First-principles data

r²SCAN gives C1 Cr1 Mg1 Sc2 in P4/mmm a ΔE_hull of 91 meV per atom, a cohesive energy Ec of 4.44 eV per atom, a total density of states (TDOS) at EF of 0.30 per eV per atom, a Sommerfeld constant without mass enhancement of 3.55 mJ/(mol K²) and a theoretical density of 3.45 g/cm³. r²SCAN predicts that Fe2 Pt2 V1 in C2/m has a ΔE_hull of 71 meV per atom, a cohesive energy Ec of 5.45 eV per atom, a total density of states (TDOS) at EF of 0.63 per eV per atom, a Sommerfeld constant without mass enhancement of 7.35 mJ/(mol K²), a theoretical density of 13.23 g/cm³ and a formation enthalpy with spin-orbit coupling of -0.368 eV per atom.